Computed values

V5Cr4Ru in P4/mmm
functional: r²SCAN
formation energy per atom: -0.10 eV per atom

MgCoF4 in I-42m
functional: r²SCAN+U
effective mass of electrons: 42.00 mₑ

CdIn2O4 in I41/amd, Se substituting for In, 1 in 8
functional: r²SCAN
remark: doubtful
mean distance between the dopant and its 6 nearest neighbours: 2.163 Å

CoGeTeO6 in P-31c, at T = 600 K
functional: r²SCAN+U
50% thermal conductivity accumulation frequency at 100 nm grain size: 98 cm^-1
90% thermal conductivity accumulation frequency at 100 nm grain size: 291 cm^-1

CuPd4La in P-6m2
functional: r²SCAN
Cu quadrupolar coupling magnitude: 28.3 MHz
highest NQR transition frequency for Cu: 14.2 MHz

Be2Hf3B4 in C2/m, (001) surface
functional: r²SCAN
surface energy σ: 2.83 J/m^2

In4Co12C3 in P4/mmm
functional: r²SCAN+SOC
spin magnetization: 0.13 T

PtCs2Se12 in P2_13
functional: HSE06
theoretical band gap: 1.91 eV

cubic MgPb2TeO6
functional: HSE06
theoretical band gap: 4.14 eV

SrPdCuAl in R3m, (10-14) surface, ending in half a plane of Cu over Pd
functional: r²SCAN
workfunction: 3.59 eV

ordered In0.2Al0.8N in I-4
functional: HSE06
formation energy per atom: -1.15 eV per atom

PdRb4P2S8 in P-1
functional: r²SCAN+rVV10
hole mass mh at 25 degrees from [11−1]: 1.8 mₑ
hole mass mh at 18 degrees from [011]: 3.2 mₑ
hole band mass in a direction inclined at 23° to [100]: 8.4 mₑ

IrHf2Si2 in P4/mbm
functional: r²SCAN
shear modulus: 121 GPa
tensile modulus: 301 GPa
Poisson's ratio (μ): 0.25
crystal density: 12.4 g/cm3
bulk modulus under hydrostatic loading: 196 GPa
universal anisotropy: 0.14

AlSrSbO4 in P2_1/c
functional: r²SCAN
crystal density: 4.77 g/cm3
formation energy with respect to competing phases: 44 meV/atom
cohesive energy (E_coh): 5.39 eV per atom

SnSbSe2 in P2_1/m
functional: r²SCAN+rVV10
elastic modulus c46: -0.5 GPa

P3121 Te(10-10) on R-3m SrNiF6(11-20)
functional: r²SCAN+rVV10 with HSE06 band edges
valence band step from the substrate to the film: 3.44 eV
conduction band step from the substrate to the film: 0.01 eV

MgYTlBr6 in P-31c
functional: r²SCAN+rVV10
mean atomic volume: 33.7 Å³/atom

Ba2PtCuSb2 in P-6m2
functional: PBEsol
C33: 73.47 GPa
C44: 27.07 GPa
directionally averaged bare plasma frequency: 3.136 eV
in-plane Drude plasma frequency: 3.830 eV
unscreened plasma frequency along c: 0.410 eV
orientation-averaged ρλ product: 31.66 10⁻¹⁶ Ω m²

Pd8Si2Bi in C2/m
functional: r²SCAN
average imaginary part of the interband relative permittivity (800–2500 nm): 33

AlPt4Zr2Si3 in P-4m2
functional: r²SCAN
plasma frequency ωp: 2.59 eV
Fermi-surface rms average of vF: 3.96 ×10⁵ m/s
product of resistivity and mean free path: 33.4 ×10⁻¹⁶ Ω m²
smallest principal plasma frequency: 2.56 eV
largest intraband plasma frequency: 2.61 eV
product of resistivity and electron mean free path along the most favourable axis: 30.7 ×10⁻¹⁶ Ω m²

CoHgC4N4Se3S in P1, on the lattice of CdHgC4N4Se3S
functional: MACE-MPA-0 (machine-learned potential)
min. optical phonon freq. at Γ (imag. as negative): 23.86 cm^-1

InSbSeTe2 in C2/m, uniaxially strained by +2% along [010]
functional: rVV10
min. optical phonon freq. at Γ (imag. as negative): 38.19 cm^-1

2H-NiBaO3 in P6_3/mmc, +1.5% (10-10) biaxial strain
functional: r²SCAN
theoretical band gap: 1.63 eV

NbSbF10 in P-1, (001) surface, F termination above F
functional: r²SCAN+rVV10
surface energy σ: 0.14 J/m^2